First-principles data

* La7Pd3 (P63mc): r2SCAN vibrational entropy at 50 K 120 J/(mol K), vibrational entropy at 100 K 259 J/(mol K), vibrational entropy at 200 K 422 J/(mol K), vibrational entropy at 298 K 520 J/(mol K), vibrational entropy at 600 K 693 J/(mol K), vibrational entropy at 1000 K 820 J/(mol K)